Computed values

r2SCAN predicts that quadruple perovskite V4AgCu3O12 (remark: doubtful: the cell and its end members may not have kept one structure) has a ΔH_mix relative to CuVO3 (Im-3) and AgVO3 (Im-3) of -43.47 meV atom⁻¹.